Calculated properties

- monoclinic ferric arsenate: r²SCAN+U rms displacement along one axis at 0 K (Fe) 0.040 Å, rms displacement along one axis at 0 K (As) 0.035 Å, rms displacement along one axis at 0 K (O) 0.061 Å
- Cd<sub>2</sub>TeSe in I-42d: r²SCAN+rVV10 rms displacement along one axis at 0 K (Cd) 0.049 Å, rms displacement along one axis at 0 K (Te) 0.043 Å, rms displacement along one axis at 0 K (Se) 0.046 Å
- Ta4NiP in P4/mcc: r²SCAN rms displacement along one axis at 0 K (Ta) 0.028 Å, rms displacement along one axis at 0 K (Ni) 0.035 Å, rms displacement along one axis at 0 K (P) 0.042 Å
- SmScSi in I4/mmm: r²SCAN rms displacement along one axis at 0 K (Sm) 0.035 Å, rms displacement along one axis at 0 K (Sc) 0.049 Å, rms displacement along one axis at 0 K (Si) 0.052 Å
- Zn<sub>2</sub>Ba<sub>2</sub>SbAsF<sub>2</sub> in P4mm: r²SCAN rms displacement along one axis at 0 K (Ba) 0.039 Å, rms displacement along one axis at 0 K (Zn) 0.051 Å, rms displacement along one axis at 0 K (Sb) 0.040 Å, rms displacement along one axis at 0 K (As) 0.046 Å, rms displacement along one axis at 0 K (F) 0.066 Å
- 1T-HfTe2 in P-3m1: r²SCAN+rVV10 rms displacement along one axis at 0 K (Hf) 0.036 Å, rms displacement along one axis at 0 K (Te) 0.037 Å
- Na2Cr2TiS6 in C2/m: r²SCAN rms displacement along one axis at 0 K (Na) 0.072 Å, rms displacement along one axis at 0 K (Cr) 0.044 Å, rms displacement along one axis at 0 K (Ti) 0.052 Å, rms displacement along one axis at 0 K (S) 0.050 Å
- Ge<sub>5</sub>Te<sub>6</sub> in R-3m: r²SCAN+rVV10 rms displacement along one axis at 0 K (Ge) 0.050 Å, rms displacement along one axis at 0 K (Te) 0.040 Å
- Ba<sub>2</sub>BN<sub>2</sub>F in Pnma: r²SCAN rms displacement along one axis at 0 K (Ba) 0.040 Å, rms displacement along one axis at 0 K (B) 0.061 Å, rms displacement along one axis at 0 K (N) 0.071 Å, rms displacement along one axis at 0 K (F) 0.067 Å
- Zn<sub>7</sub>Nb<sub>6</sub> in R-3m: r²SCAN rms displacement along one axis at 0 K (Nb) 0.034 Å, rms displacement along one axis at 0 K (Zn) 0.040 Å
- half-Heusler TiPtGe in F-43m: r²SCAN rms displacement along one axis at 0 K (Ti) 0.039 Å, rms displacement along one axis at 0 K (Pt) 0.028 Å, rms displacement along one axis at 0 K (Ge) 0.037 Å
- Cl6 Pt1 Tl2 in Fm3̄m, no. 225: r²SCAN+rVV10 rms displacement along one axis at 0 K (Tl) 0.049 Å, rms displacement along one axis at 0 K (Pt) 0.033 Å, rms displacement along one axis at 0 K (Cl) 0.062 Å
- Zn<sub>4</sub>B<sub>6</sub>O<sub>13</sub> in I-43m: r²SCAN rms displacement along one axis at 0 K (Zn) 0.040 Å, rms displacement along one axis at 0 K (B) 0.048 Å, rms displacement along one axis at 0 K (O) 0.049 Å
- calcite-type GaBO3 in R-3c: r²SCAN rms displacement along one axis at 0 K (Ga) 0.035 Å, rms displacement along one axis at 0 K (B) 0.049 Å, rms displacement along one axis at 0 K (O) 0.050 Å
- IrRbCs<sub>2</sub>Cl<sub>6</sub> in Fm-3m: r²SCAN+rVV10 rms displacement along one axis at 0 K (Cs) 0.057 Å, rms displacement along one axis at 0 K (Rb) 0.048 Å, rms displacement along one axis at 0 K (Ir) 0.035 Å, rms displacement along one axis at 0 K (Cl) 0.076 Å
- Fe<sub>5</sub>Si in P-3m1: r²SCAN rms displacement along one axis at 0 K (Fe) 0.039 Å, rms displacement along one axis at 0 K (Si) 0.051 Å
- MnRb<sub>4</sub>Br<sub>6</sub> in R-3c: r²SCAN+U+rVV10 rms displacement along one axis at 0 K (Rb) 0.057 Å, rms displacement along one axis at 0 K (Mn) 0.053 Å, rms displacement along one axis at 0 K (Br) 0.054 Å
- monoclinic chlorate of potash: r²SCAN rms displacement along one axis at 0 K (K) 0.066 Å, rms displacement along one axis at 0 K (Cl) 0.058 Å, rms displacement along one axis at 0 K (O) 0.081 Å
- AgGaTe<sub>2</sub> (silver gallium telluride) in I-42d: r²SCAN+rVV10 rms displacement along one axis at 0 K (Ag) 0.053 Å, rms displacement along one axis at 0 K (Ga) 0.047 Å, rms displacement along one axis at 0 K (Te) 0.042 Å
- Sr4RhNbO8 in Cmmm: r²SCAN rms displacement along one axis at 0 K (Sr) 0.041 Å, rms displacement along one axis at 0 K (Rh) 0.028 Å, rms displacement along one axis at 0 K (Nb) 0.030 Å, rms displacement along one axis at 0 K (O) 0.060 Å
- In<sub>3</sub>Sc<sub>9</sub>N<sub>2</sub> in P-3m1: r²SCAN rms displacement along one axis at 0 K (Sc) 0.046 Å, rms displacement along one axis at 0 K (In) 0.037 Å, rms displacement along one axis at 0 K (N) 0.056 Å
- Heusler MnCo<sub>2</sub>Ge: r²SCAN rms displacement along one axis at 0 K (Co) 0.038 Å, rms displacement along one axis at 0 K (Mn) 0.038 Å, rms displacement along one axis at 0 K (Ge) 0.036 Å
- Al<sub>3</sub>MnMg<sub>2</sub>S<sub>8</sub> in R-3m: r²SCAN rms displacement along one axis at 0 K (Mg) 0.056 Å, rms displacement along one axis at 0 K (Mn) 0.045 Å, rms displacement along one axis at 0 K (Al) 0.054 Å, rms displacement along one axis at 0 K (S) 0.051 Å
- Ni<sub>5</sub>Sr<sub>6</sub>O<sub>15</sub> in R32: r²SCAN+U rms displacement along one axis at 0 K (Sr) 0.041 Å, rms displacement along one axis at 0 K (Ni) 0.036 Å, rms displacement along one axis at 0 K (O) 0.057 Å
- AlGeP in P3m1: r²SCAN rms displacement along one axis at 0 K (Al) 0.051 Å, rms displacement along one axis at 0 K (Ge) 0.040 Å, rms displacement along one axis at 0 K (P) 0.048 Å